Cu2CdGeSe2S2 (Pmn21), (010) surface plane | r2SCAN | surface ionisation energy: 5.20 eV